[r²SCAN+rVV10] TiGeO4 (space group I-4m2): unit cell volume (Z = 2) = 130.9 Å³, volume per atom = 10.91 Å³
[rev-vdW-DF2] Sn₅SSe₈Te (space group P3m1, trigonal): unit-cell volume (15 atoms) = 397.1 Å³